Computed values

Compound & Space group & Theory & Result \\
\hline
C12H8ClFN4O7 & P-1 & r2SCAN+rVV10 shifted to the HSE06 gap & RI (long-wavelength limit) 1.88; high-frequency dielectric constant 3.54; n(589 nm) 1.99; zero-frequency electronic birefringence Δn(0) 0.577; double refraction for 589 nm light 0.698; ν$_{d}$ 8.5 \\
Na$_{2}$IrF$_{6}$ & P4$_{2}$/mnm & r2SCAN shifted to the HSE06 gap & RI (long-wavelength limit) 1.52; high-frequency dielectric constant 2.32; n(589 nm) 1.57; zero-frequency electronic birefringence Δn(0) 0.025; double refraction for 589 nm light 0.046; direct optical absorption onset E$_{onset}$ at 1 μm⁻¹ 2.21 eV \\